| Formula | Space group | System | Functional | Result |
|---|---|---|---|---|
| BiThAcTe | P4/mmm | - | DFT (r2SCAN) | mass density 9.20 g cm⁻³; energy above the lowest-energy combination of other phases 109 meV/atom; atomisation energy per atom 4.68 eV atom⁻¹; density of states at the Fermi level 0.69 per eV per atom |
| TiW2C3 | R3m | - | DFT (r2SCAN) | mass density 12.10 g cm⁻³; atomisation energy per atom 7.67 eV atom⁻¹; density of states at the Fermi level 0.09 per eV per atom |
| Ba2Po5Te | P4/mmm | - | DFT (r2SCAN) | mass density 7.18 g cm⁻³; energy above the lowest-energy combination of other phases 167 meV/atom; atomisation energy per atom 3.00 eV atom⁻¹; density of states at the Fermi level 0.34 per eV per atom |
| Ga2AlInSb4 | Pmm2 | 3 + 3 superlattice | DFT-PBE | mass density 5.031 g cm⁻³; mean nearest-neighbour (NN) spacing 2.719 Å; a-axis length 4.476 Å; b 26.92 Å; lattice parameter c 6.313 Å; mean bond length at the Al site for 4-fold coordination 2.711 Å |